Calculated properties

MgB4 (magnesium tetraboride) (space group Pnma, no. 62) | r²SCAN | thermal expansion coefficient along the a axis at 300 K: -6.7 10⁻⁶/K | b-axis CTE at 300 K: 5.2 10⁻⁶/K | linear thermal expansion coefficient along the c axis at 300 K: 18.7 10⁻⁶/K
LSO (lutetium orthosilicate) | r²SCAN | thermal expansion coefficient along the a axis at 300 K: -0.4 10⁻⁶/K | b-axis CTE at 300 K: 5.0 10⁻⁶/K | linear thermal expansion coefficient along the c axis at 300 K: 10.2 10⁻⁶/K
benitoite-type BaSnSi3O9 | r²SCAN | thermal expansion coefficient along the a axis at 300 K: 4.6 10⁻⁶/K | b-axis CTE at 300 K: 4.6 10⁻⁶/K | linear thermal expansion coefficient along the c axis at 300 K: -1.4 10⁻⁶/K
Ga2SbAs (space group I-42d) | r2SCAN+rVV10 | thermal expansion coefficient along the a axis at 300 K: 6.1 10⁻⁶/K | b-axis CTE at 300 K: 6.1 10⁻⁶/K | linear thermal expansion coefficient along the c axis at 300 K: 6.7 10⁻⁶/K
hexagonal Sb2Te (space group P-3m1) | r2SCAN+rVV10 | thermal expansion coefficient along the a axis at 300 K: 8.6 10⁻⁶/K | b-axis CTE at 300 K: 8.6 10⁻⁶/K | linear thermal expansion coefficient along the c axis at 300 K: 27.0 10⁻⁶/K
Zn2SiO4 (space group R-3) | r²SCAN | thermal expansion coefficient along the a axis at 300 K: 0.1 10⁻⁶/K | b-axis CTE at 300 K: 0.1 10⁻⁶/K | linear thermal expansion coefficient along the c axis at 300 K: 1.4 10⁻⁶/K [expt.: linear thermal expansion coefficient 0.15 10⁻⁶/K (willemite, in the basal plane, 300 K), linear thermal expansion coefficient 2 10⁻⁶/K (willemite, along c, 300 K)]
YZnPO (space group R-3m, no. 166) | r²SCAN | thermal expansion coefficient along the a axis at 300 K: 9.2 10⁻⁶/K | b-axis CTE at 300 K: 9.2 10⁻⁶/K | linear thermal expansion coefficient along the c axis at 300 K: 12.7 10⁻⁶/K